[GGA-PBEsol] Ca2LaInSeS3 [Pm, #6]: unit-cell volume = 201.5 Å³, number of formula units Z = 1
[PET-OMAD-S (machine-learned potential)] CaMgSe2 [P4/mmm, #123]: cell volume (4 atoms) = 91.83 Å³, volume per atom = 22.96 Å³